Simulation summary

r²SCAN gives CaLa2H8 in Immm an energy above hull of 6 meV/atom, a cohesive energy of 3.29 eV/atom and a density of 4.25 g/cm³.
r²SCAN predicts that SrCd2ZnF8 in P-1 has an energy above hull of 65 meV/atom, a cohesive energy of 3.93 eV/atom and a density of 5.47 g/cm³.
r2SCAN+rVV10 predicts that Cs2CuMnS4 in Fddd has an energy above hull of 25 meV/atom, a cohesive energy of 3.67 eV/atom and a density of 3.80 g/cm³.
r2SCAN+U gives NaMnAs2O7 in C2 an energy above hull of 0.0 meV/atom and a density of 4.21 g/cm³.
r2SCAN+rVV10 predicts that BaCuScTe3 in Cmcm has an energy above hull of 0.0 meV/atom, a cohesive energy of 4.38 eV/atom, a density of 6.01 g/cm³ and a formation energy with spin-orbit coupling of -1.360 eV/atom.
r²SCAN gives CaIrTeO6 in P-31c an energy above hull of 33 meV/atom, a cohesive energy of 4.76 eV/atom, a density of 6.42 g/cm³ and a formation energy with spin-orbit coupling of -1.597 eV/atom.
r2SCAN+rVV10 gives Rb2Au2Se3 in C2/c an energy above hull of 33 meV/atom, a cohesive energy of 3.20 eV/atom, a density of 6.20 g/cm³ and a formation energy with spin-orbit coupling of -0.701 eV/atom.
r2SCAN+U predicts that BaMo2(P2O7)2 in C2/c has an energy above hull of 0.0 meV/atom and a density of 4.03 g/cm³.
r2SCAN+rVV10 predicts that monoclinic K2SnCl6 has an energy above hull of 0.0 meV/atom, a cohesive energy of 3.26 eV/atom, a density of 2.79 g/cm³ and a formation energy with spin-orbit coupling of -1.793 eV/atom. In experiments on K2SnCl6 (Fm-3m), the formation enthalpy is -1518 kJ/mol (single crystal, 298 K). In experiments on K2SnCl6 (cubic, Fm-3m), the density is 2.71 g/cm³.
r²SCAN gives Cu2Sc2Ge4O13 in P2_1/m an energy above hull of 16 meV/atom, a cohesive energy of 5.35 eV/atom and a density of 4.51 g/cm³.
r²SCAN predicts that CsClF2 in Pnnm has an energy above hull of 17 meV/atom, a cohesive energy of 2.77 eV/atom and a density of 3.25 g/cm³.
r²SCAN predicts that Li2AgF4 in C2/c has an energy above hull of 33 meV/atom, a cohesive energy of 3.71 eV/atom and a density of 4.30 g/cm³.
r2SCAN+rVV10 predicts that Mn3PSe8 in R-3m has an energy above hull of 34 meV/atom, a cohesive energy of 3.48 eV/atom and a density of 5.34 g/cm³.
r2SCAN+rVV10 predicts that Tl2CeTmSe4 in P2/m (remark: 4f levels left out) has an energy above hull of 10 meV/atom, a density of 7.32 g/cm³ and a net moment without the 4f moments of Tm of 1 μB per formula unit.
r2SCAN+rVV10 predicts that Na2AgAcCl6 in R3 has an energy above hull of 94 meV/atom, a cohesive energy of 3.80 eV/atom, a density of 3.67 g/cm³ and a formation energy with spin-orbit coupling of -2.082 eV/atom.
r²SCAN predicts that CuCdNp2O8 in Cmmm has an energy above hull of 44 meV/atom, a cohesive energy of 5.35 eV/atom, a density of 8.28 g/cm³ and a formation energy with spin-orbit coupling of -2.356 eV/atom.
r2SCAN+U gives FeIn2TiO6 in P1 an energy above hull of 52 meV/atom and a density of 6.12 g/cm³.
r2SCAN+U predicts that KNiGa2(PO4)3·2H2O in C2/c has an energy above hull of 0.0 meV/atom and a density of 3.28 g/cm³. In experiments on KNiGa2(PO4)3(H2O)2 (monoclinic), the density is 3.286 g/cm³ (150 K, calculated from X-ray cell).
r2SCAN+rVV10 gives brucite (Mg(OH)2) an energy above hull of 0.0 meV/atom, a cohesive energy of 4.35 eV/atom and a density of 2.47 g/cm³. Measurements on it find a cohesive energy of 2007 kJ/mol (standard enthalpy of atomisation) and a density of 2360 kg/m³ (brucite, 288 K).
r2SCAN+rVV10 gives CsAgBeCl4 in P2_1/m an energy above hull of 10 meV/atom, a cohesive energy of 3.51 eV/atom and a density of 3.71 g/cm³.
r2SCAN+rVV10 predicts that CsMgSbTe3 in Cmc2_1 has an energy above hull of 18 meV/atom, a cohesive energy of 2.93 eV/atom, a density of 4.93 g/cm³ and a formation energy with spin-orbit coupling of -0.768 eV/atom.
r2SCAN+U gives ZnNiF5 in C2/c an energy above hull of 31 meV/atom and a density of 4.47 g/cm³.
r2SCAN+rVV10 predicts that Cs2UTe4 in I4/mmm has an energy above hull of 120 meV/atom, a cohesive energy of 3.48 eV/atom, a density of 5.18 g/cm³ and a formation energy with spin-orbit coupling of -1.000 eV/atom.
r2SCAN+rVV10 predicts that KCmTe2 in R-3m has an energy above hull of 0.0 meV/atom, a cohesive energy of 4.09 eV/atom, a density of 6.22 g/cm³, a net moment of 0.00 μB per formula unit and a formation energy with spin-orbit coupling of -1.551 eV/atom.
r²SCAN predicts that K3HgZn2F9 in P-3m1 has an energy above hull of 21 meV/atom, a cohesive energy of 3.52 eV/atom, a density of 4.64 g/cm³ and a formation energy with spin-orbit coupling of -2.592 eV/atom.
r²SCAN gives Ag5Zn2F12 in C2/m an energy above hull of 32 meV/atom, a cohesive energy of 3.13 eV/atom and a density of 5.62 g/cm³.
r2SCAN+U gives 8H hexagonal perovskite Ba2CrTaO6 an energy above hull of 0.0 meV/atom, a density of 7.43 g/cm³ and a formation energy with spin-orbit coupling of -3.174 eV/atom.
r2SCAN+rVV10 predicts that RbHgSbCl6 in P312 has an energy above hull of 61 meV/atom, a cohesive energy of 2.61 eV/atom, a density of 3.57 g/cm³ and a formation energy with spin-orbit coupling of -1.241 eV/atom.
r²SCAN predicts that BaTbNpO6 in P-31c (remark: 4f levels left out) has an energy above hull of 96 meV/atom and a density of 6.53 g/cm³.
r2SCAN+rVV10 gives C26H22N6 in P-1 an energy above hull of 201 meV/atom, a cohesive energy of 5.18 eV/atom and a density of 1.44 g/cm³.
r²SCAN predicts that Ce4GaSbS9 in Aea2 has an energy above hull of 0.0 meV/atom, a cohesive energy of 5.01 eV/atom and a density of 4.76 g/cm³. Experiment gives Ce4GaSbS9 (orthorhombic) a density of 4.831 g/cm³ (X-ray density).
r2SCAN+rVV10 gives C2H4LiO5P in P2_1/c an energy above hull of 110 meV/atom, a cohesive energy of 4.76 eV/atom and a density of 1.99 g/cm³.